PET-MAD-S 1.6 (machine-learned potential) run on tetragonal Al6 Mo1 V1 in #123 finished: cell volume = 116.5 Å³, number of formula units Z = 1
HISS run on orthorhombic Ca1 Mg1 P2 Sr1 in #36 finished: cell volume = 496.6 Å³, number of formula units Z = 4, volume per atom = 24.83 Å³
GGA-PBEsol run on hexagonal In1 Se2 Ta1 in #187 finished: cell volume (Z = 1) = 91.86 Å³
M06-SX run on trigonal Al1 As2 Ga2 Sb1 in #156 finished: cell volume (Z = 2) = 294.1 Å³
GGA-PBE run on alpha-CsCl finished: cell volume = 74.07 Å³, number of formula units Z = 1, volume per atom = 37.04 Å³
r²SCAN+rVV10 run on monoclinic Al3 Te6 Y1 in #10 finished: cell volume (Z = 2) = 662.6 Å³
HSE run on tetragonal Ag1 Cu1 S4 Si1 Zn1 in #82 finished: cell volume (16 atoms) = 313.8 Å³
r²SCAN run on tetragonal Al2 Sm1 Zn2 in #139 finished: cell volume = 185.8 Å³, number of atoms in the cell = 10
r²SCAN run on triclinic O6 Ru1 V1 Y1 in #2 finished: cell volume = 226.8 Å³, number of atoms in the cell = 18
r²SCAN+U run on monoclinic Na1 Ni2 O6 Sr2 in #15 finished: cell volume = 535.0 Å³, number of formula units Z = 4
r²SCAN run on tetragonal InTe finished: cell volume = 533.1 Å³, number of formula units Z = 8
HSE run on rhombohedral Ba2 Nb1 O6 Tl1 in #148 finished: cell volume (hexagonal axes, 30 atoms) = 443.5 Å³
HSEsol run on triclinic Ba31 Ca1 N32 Si1 Ti7 in #1 finished: cell volume (72 atoms) = 1445 Å³, volume per atom = 20.07 Å³
r²SCAN+U run on tetragonal Mn2 O4 V1 in #141 finished: cell volume = 316.4 Å³, number of formula units Z = 4
r²SCAN run on Mg4Hg2Te3S3 in P1 finished: cell volume = 344.1 Å³, number of formula units Z = 1, volume per atom = 28.67 Å³
PBE+D3 run on Ba6SbB3S12 in P21/c finished: cell volume (88 atoms) = 2195 Å³
GGA-PBEsol run on orthorhombic N1 Nb1 Zr2 in #71 finished: cell volume = 133.8 Å³, number of formula units Z = 2
GGA-PBE run on L12 FeNi3 finished: cell volume = 44.52 Å³, number of formula units Z = 1
r²SCAN+rVV10 run on wurtzite BeTe finished: cell volume (Z = 2) = 89.60 Å³
PET-OMat-S (machine-learned potential) run on tetragonal Co1 Ni2 Pt5 in #139 finished: cell volume = 224.4 Å³, number of formula units Z = 2
GGA-PBE run on monoclinic Hf1 O14 Sn1 Ti2 Y4 in #12 finished: cell volume (44 atoms) = 556.7 Å³
DFT-LDA run on monoclinic Sn1 Te4 Zr1 in #10 finished: cell volume = 178.8 Å³, number of formula units Z = 1, volume per atom = 29.80 Å³
r²SCAN run on LaIrAgSn2 in P4/nmm finished: cell volume (10 atoms) = 232.9 Å³
rVV10 run on Ge2SbGaTe5 in P3m1 finished: cell volume (Z = 1) = 269.7 Å³
GGA-PBEsol run on orthorhombic Mo1 Si4 W1 in #67 finished: cell volume = 320.0 Å³, number of formula units Z = 4
r²SCAN run on hexagonal Ce1 Hg1 Pd1 in #189 finished: cell volume = 207.6 Å³, number of atoms in the cell = 9
r²SCAN+rVV10 run on tetragonal Mo1 Pb15 S16 in #139 finished: cell volume (Z = 2) = 1647 Å³
r²SCAN+U run on orthorhombic Fe1 In1 O5 Pt1 in #55 finished: cell volume (32 atoms) = 363.8 Å³
r²SCAN+rVV10 run on trigonal Al1 Co1 Hf1 Te3 in #164 finished: cell volume (Z = 2) = 317.5 Å³, volume per atom = 26.46 Å³
PET-OMat-S (machine-learned potential) run on tetragonal Rh2 Si2 Y1 in #139 finished: cell volume = 164.7 Å³, number of atoms in the cell = 10, volume per atom = 16.47 Å³
r²SCAN run on monoclinic K1 O4 Re1 in #11 finished: cell volume = 213.7 Å³, number of formula units Z = 2, volume per atom = 17.81 Å³
PET-MAD-S 1.6 (machine-learned potential) run on trigonal Bi1 Cs1 F6 Zn1 in #149 finished: cell volume (9 atoms) = 188.2 Å³